First-principles data

- diamond-cubic Ge (Fd-3m), B on Ge's site next to Sn on Ge's site: HSE net spin moment at charge -1 0 μ_B
- Cs2CuBr3 (C2/c): HSE computed smallest direct band-gap energy Eg,dir 4.00 eV, computed energy gap including spin-orbit interaction 3.97 eV
- GaAl2PAs2 (Imm2), under biaxial strain of -3% in the (100) plane, other dimensions fixed: GGA-PBEsol static εr 11.6
- Bi3SbTe6 (R-3m): r2SCAN+rVV10 energy above the convex hull 0.0 meV per atom, cohesion energy 2.78 eV atom⁻¹, ρ 7.29 g/cm3, heat of formation with spin-orbit effects included -0.176 eV atom⁻¹